[r2SCAN+rVV10] orthorhombic LaTe2 (lanthanum telluride) (Pma2): volume of the unit cell (12 atoms) = 384.4 Å³
[rVV10] C5F2BrI2N (P21/c): volume of the unit cell = 857.1 Å³, number of formula units Z = 4, volume per atom = 19.48 Å³
[r2SCAN meta-GGA] trigonal BaSn2Te3 (barium tin telluride) (P-3m1): volume of the unit cell = 217.7 Å³, number of formula units Z = 1
[DFT (PBEsol)] monoclinic ordered Ga0.5Al0.5N (C2): volume of the unit cell (24 atoms) = 252.6 Å³
[WC] ZrSi (Pm-3m): volume of the unit cell (2 atoms) = 35.64 Å³
[DFT (PBEsol)] hexagonal HgGaSe (mercury gallium selenide) (P-6m2): volume of the unit cell (6 atoms) = 159.0 Å³, volume per atom = 26.50 Å³
[optB86b-vdW] orthorhombic Ta-Nb compound TaNb (Cmmm): volume of the unit cell = 71.54 Å³, number of formula units Z = 2
[DFT (PBEsol)] hexagonal ZrPtP (zirconium platinum phosphide) (P6_3/mmc): volume of the unit cell (Z = 2) = 100.4 Å³
[DFT (PBEsol)] orthorhombic KCNO (Pbcm): volume of the unit cell = 255.3 Å³, number of formula units Z = 4
[r2SCAN meta-GGA] tetragonal Ba3LaO4 (barium lanthanum oxide) (I4/mmm): volume of the unit cell = 320.5 Å³, number of atoms in the cell = 16
[DFT-LDA] cubic CaTiPb2O6 (calcium titanium lead oxide) (F-43m): volume of the unit cell (40 atoms) = 522.0 Å³, volume per atom = 13.05 Å³
[SevenNet-l3i5 (machine-learned potential)] CoNiAl2 (P4/mmm): volume of the unit cell = 47.64 Å³, number of formula units Z = 1
[PET-OMAD-S (machine-learned potential)] Ta6V2Pd (Immm): volume of the unit cell = 294.1 Å³, number of formula units Z = 2
[r2SCAN meta-GGA] orthorhombic Rb4Ge(P2Se6)2 (Pca2_1): volume of the unit cell (84 atoms) = 2657 Å³, volume per atom = 31.63 Å³
[MACE-MPA-0 (machine-learned potential)] rhombohedral CuGeAsS (R3m): volume of the unit cell (hexagonal axes) = 247.9 Å³, number of formula units Z = 3
[r2SCAN+rVV10] tetragonal Cs3BrCl2 (P4/mmm): volume of the unit cell (Z = 1) = 213.5 Å³